Ti6PdSb2 [P-62m] was studied in DFT (r2SCAN), where its DOS at EF equals 0.78 per eV per atom. Within DFT (r2SCAN), tetragonal As2Co4Y [P4_2/mnm] is found to have a DOS at EF of 0.62 per eV per atom. Within DFT (r2SCAN), VGa12Al6 [R-3] is found to have a DOS at EF of 0.36 per eV per atom. Within DFT (r2SCAN), tetragonal Ca2Pt3RhSn4 [P-4m2] is found to have a DOS at EF of 0.45 per eV per atom. Within r2SCAN+rVV10, tetragonal Se4Sn4Te [I4/m] is found to have a DOS at EF of 0.41 per eV per atom. Within DFT (r2SCAN), tetragonal LiSe5Y4 [I4/m] is found to have a DOS at EF of 0.32 per eV per atom. Within DFT (r2SCAN), orthorhombic GeIn2Pt2RhY3 [Amm2] is found to have a DOS at EF of 0.57 per eV per atom. Within DFT (r2SCAN), BaSn [Cmcm] is found to have a DOS at EF of 0.25 per eV per atom.